Simulation summary

[MACE-MPA-0 (machine-learned potential)] columbium in Im-3m: cell volume V = 36.50 Å³, number of atoms in the cell = 2
[LAK] rubidium platinum carbide (Rb2PtC2) in P-3m1: cell volume = 133.9 Å³, number of formula units Z = 1
[r²SCAN+rVV10] BiCu3O8Se2Cl in Pmmn: volume of the unit cell = 435.6 Å³, number of atoms in the cell = 30
[PBE] Mg-Au-Sn compound MgAu4Sn in F-43m: conventional cell volume (Z = 4) = 489.4 Å³
[r²SCAN] LaCmAu2 in C2/m: unit-cell volume = 422.7 Å³, number of atoms in the cell = 16, volume per atom = 26.42 Å³
[r²SCAN] barium zinc selenide (BaZnSe2) in P3121: volume of the unit cell (12 atoms) = 367.7 Å³
[r²SCAN] ordered Rb0.75Li0.25Ge0.5Si0.5 in Pnma: unit cell volume (32 atoms) = 1015 Å³, volume per atom = 31.73 Å³
[r²SCAN] Hf-V-Fe compound Hf4VFe5 in P4/mmm: volume of the conventional unit cell = 151.0 Å³, number of formula units Z = 1, volume per atom = 15.10 Å³
[PBEsol] PtCo2CuAl4 in R-3m: cell volume V (hexagonal axes) = 297.7 Å³, number of formula units Z = 3, volume per atom = 12.40 Å³
[PBE] hexagonal NiSe in P63/mmc: cell volume (4 atoms) = 61.97 Å³
[r²SCAN+rVV10] C12H16Br2 in P21/c: cell volume V = 553.8 Å³, number of formula units Z = 2
[r²SCAN+D4] full-Heusler SnMnNi2: unit cell volume = 216.2 Å³, number of atoms in the cell = 16
[r²SCAN+rVV10] eulytite (bismuth orthosilicate): cell volume (76 atoms) = 1075 Å³
[PBEsol] copper manganese oxide (CuMnO2) in P-1: cell volume = 44.66 Å³, number of atoms in the cell = 4
[PBE] erbium nickel silicide (Er3Ni6Si2) in Im-3m: volume of the conventional unit cell (44 atoms) = 660.9 Å³
[PET-OMat-S (machine-learned potential)] Ga3AlAs3P in Pm: volume of the unit cell = 183.9 Å³, number of formula units Z = 1